DFT results

With LDA, we obtain for tetragonal BaCa2Al (space group P4/mmm, No. 123) a unit cell volume (4 atoms) of 133.8 Å³.